{"formula": "monoclinic Mo2Gd2O7", "sg": "C2/m", "xc": "CHGNet 0.3.0 (machine-learned potential)", "unit-cell volume [Å³]": 366.2, "number of formula units Z": 2, "volume per atom [Å³]": 16.64}
{"formula": "orthorhombic Al5Y6Li", "sg": "Cmmm", "xc": "r2SCAN meta-GGA", "unit cell volume (Z = 2) [Å³]": 568.3, "volume per atom [Å³]": 23.68}